Ni2Cu13 in P-1; r²SCAN; E above hull 12 meV per atom; cohesive energy (E_coh) 3.98 eV per atom; Fermi-level density of states 0.37 per eV per atom; γ_bare 13.1 mJ/(mol K²); mass density 9.27 g/cm³
Zr2Ir4Zn3 in C2/m; r²SCAN; E above hull 71 meV per atom; cohesive energy (E_coh) 5.53 eV per atom; Fermi-level density of states 0.38 per eV per atom; γ_bare 8.10 mJ/(mol K²); mass density 13.7 g/cm³; formation energy E_f calculated with spin–orbit coupling (SOC) -0.594 eV per atom
Mg5Pd2Pt in Pbam; r²SCAN; E above hull 48 meV per atom; cohesive energy (E_coh) 3.42 eV per atom; Fermi-level density of states 0.28 per eV per atom; γ_bare 5.28 mJ/(mol K²); mass density 6.50 g/cm³; formation energy E_f calculated with spin–orbit coupling (SOC) -0.608 eV per atom
Y2Au3Ga in Pmm2; r²SCAN; E above hull 43 meV per atom; cohesive energy (E_coh) 4.43 eV per atom; Fermi-level density of states 0.46 per eV per atom; γ_bare 6.48 mJ/(mol K²); mass density 10.94 g/cm³; formation energy E_f calculated with spin–orbit coupling (SOC) -0.907 eV per atom
MgPt2Zn3Si2 in P3m1; r²SCAN; E above hull 62 meV per atom; cohesive energy (E_coh) 3.81 eV per atom; Fermi-level density of states 0.23 per eV per atom; γ_bare 4.24 mJ/(mol K²); mass density 8.99 g/cm³; formation energy E_f calculated with spin–orbit coupling (SOC) -0.448 eV per atom
Yb5Ir3 in P4/ncc; r²SCAN; E above hull 0.0 meV per atom; cohesive energy (E_coh) 4.60 eV per atom; Fermi-level density of states 2.55 per eV per atom; γ_bare 48.08 mJ/(mol K²); mass density 13.29 g/cm³; formation energy E_f calculated with spin–orbit coupling (SOC) -0.694 eV per atom
K5Ce2(SO4)6·H2O in Cc; r²SCAN+U; E above hull 0.0 meV per atom; Fermi-level density of states 0.27 per eV per atom; γ_bare 25.6 mJ/(mol K²); mass density 3.18 g/cm³
SrCoZn3 in Pm-3m; r²SCAN; E above hull 126 meV per atom; cohesive energy (E_coh) 2.26 eV per atom; Fermi-level density of states 0.48 per eV per atom; γ_bare 5.70 mJ/(mol K²); mass density 5.72 g/cm³
Sr2Mg3Zn4Al in P-4m2; r²SCAN; E above hull 73 meV per atom; cohesive energy (E_coh) 1.96 eV per atom; Fermi-level density of states 0.52 per eV per atom; γ_bare 12.3 mJ/(mol K²); mass density 3.84 g/cm³
Hf3Ru4Sn in Pmmm; r²SCAN; E above hull 37 meV per atom; cohesive energy (E_coh) 6.68 eV per atom; Fermi-level density of states 0.06 per eV per atom; γ_bare 1.20 mJ/(mol K²); mass density 13.15 g/cm³; formation energy E_f calculated with spin–orbit coupling (SOC) -0.743 eV per atom
Zn3GaAl12 in P4/mmm; r²SCAN; E above hull 41 meV per atom; cohesive energy (E_coh) 3.11 eV per atom; Fermi-level density of states 0.34 per eV per atom; γ_bare 12.6 mJ/(mol K²); mass density 3.88 g/cm³
ScGa6Al in P4/mmm; r²SCAN; E above hull 101 meV per atom; cohesive energy (E_coh) 3.24 eV per atom; Fermi-level density of states 0.38 per eV per atom; γ_bare 7.12 mJ/(mol K²); mass density 5.95 g/cm³
Sc11Ag4Al9 in Cmmm; r²SCAN; E above hull 32 meV per atom; cohesive energy (E_coh) 4.07 eV per atom; Fermi-level density of states 0.55 per eV per atom; γ_bare 31.2 mJ/(mol K²); mass density 4.16 g/cm³
W2Pd3Pt4 in C2/m; r²SCAN; E above hull 17 meV per atom; cohesive energy (E_coh) 5.90 eV per atom; Fermi-level density of states 0.40 per eV per atom; γ_bare 8.55 mJ/(mol K²); mass density 18.04 g/cm³; formation energy E_f calculated with spin–orbit coupling (SOC) -0.220 eV per atom
LiCe4Ge4 in Pnma; r²SCAN; E above hull 0.0 meV per atom; cohesive energy (E_coh) 4.51 eV per atom; Fermi-level density of states 0.40 per eV per atom; γ_bare 8.55 mJ/(mol K²); mass density 6.18 g/cm³
HgBi2 in C2/c; r²SCAN+rVV10; E above hull 63 meV per atom; cohesive energy (E_coh) 1.88 eV per atom; Fermi-level density of states 0.38 per eV per atom; γ_bare 2.70 mJ/(mol K²); mass density 10.97 g/cm³; formation energy E_f calculated with spin–orbit coupling (SOC) 0.065 eV per atom